compound, symmetry, functional, result
Cu2CdSnSe3S, Cm, DFT (r2SCAN), single-crystal elastic constant C11 100 GPa; single-crystal elastic constant C12 33.9 GPa; single-crystal elastic constant C13 53.6 GPa; single-crystal elastic constant C22 104 GPa; single-crystal elastic constant C23 53.0 GPa; single-crystal elastic constant C33 80.3 GPa
Sc5BS4, I4/m, DFT (r2SCAN), single-crystal elastic constant C11 207 GPa; single-crystal elastic constant C12 50.2 GPa; single-crystal elastic constant C13 36.8 GPa; single-crystal elastic constant C33 256 GPa; single-crystal elastic constant C44 63.4 GPa; single-crystal elastic constant C66 71.3 GPa
HfNiAu, I4mm, DFT (r2SCAN), single-crystal elastic constant C11 222 GPa; single-crystal elastic constant C12 155 GPa; single-crystal elastic constant C13 134 GPa; single-crystal elastic constant C33 280 GPa; single-crystal elastic constant C44 64.1 GPa; single-crystal elastic constant C66 116 GPa
P-Cu2WS4, -, r2SCAN+rVV10, single-crystal elastic constant C11 119 GPa; single-crystal elastic constant C12 13.5 GPa; single-crystal elastic constant C13 8.5 GPa; single-crystal elastic constant C33 27.5 GPa; single-crystal elastic constant C44 9.5 GPa; single-crystal elastic constant C66 20.5 GPa
Mg4IrAg, C2/m, DFT (r2SCAN), single-crystal elastic constant C44 62.3 GPa; single-crystal elastic constant C55 43.8 GPa; single-crystal elastic constant C66 65.9 GPa; single-crystal elastic constant C15 -28.4 GPa; single-crystal elastic constant C25 -6.2 GPa; single-crystal elastic constant C35 24.9 GPa
LuCu2O4, I41/a, DFT (r2SCAN), single-crystal elastic constant C11 275 GPa; single-crystal elastic constant C12 114 GPa; single-crystal elastic constant C13 122 GPa; single-crystal elastic constant C33 410 GPa; single-crystal elastic constant C44 71.8 GPa; single-crystal elastic constant C66 61.1 GPa
CoPTe, Pca21, DFT (r2SCAN), single-crystal elastic constant C11 302 GPa; single-crystal elastic constant C12 41.2 GPa; single-crystal elastic constant C13 38.5 GPa; single-crystal elastic constant C22 269 GPa; single-crystal elastic constant C23 35.5 GPa; single-crystal elastic constant C33 308 GPa
Sr2Ni4GeSi, P-3m1, DFT (r2SCAN), single-crystal elastic constant C11 198 GPa; single-crystal elastic constant C12 79.7 GPa; single-crystal elastic constant C13 26.7 GPa; single-crystal elastic constant C33 126 GPa; single-crystal elastic constant C44 17.2 GPa; single-crystal elastic constant C14 0.6 GPa
V2Fe3Ni3, Pmmm, DFT (r2SCAN), single-crystal elastic constant C11 222 GPa; single-crystal elastic constant C12 155 GPa; single-crystal elastic constant C13 154 GPa; single-crystal elastic constant C22 237 GPa; single-crystal elastic constant C23 142 GPa; single-crystal elastic constant C33 231 GPa
KCu(CO3)F, Pmc21, r2SCAN and HSE06, single-crystal elastic constant C11 112 GPa; single-crystal elastic constant C12 44.1 GPa; single-crystal elastic constant C13 44.1 GPa; single-crystal elastic constant C22 70.3 GPa; single-crystal elastic constant C23 41.3 GPa; single-crystal elastic constant C33 113 GPa
pyrite-type PtAs2, -, DFT (r2SCAN), single-crystal elastic constant C11 332 GPa; single-crystal elastic constant C12 62.8 GPa; single-crystal elastic constant C44 80.8 GPa